[r²SCAN] Hf4MnN2 in Cmcm: nearest neighbours (Hf–N) = 2.22 Å, nearest neighbours (Hf–Mn) = 2.57 Å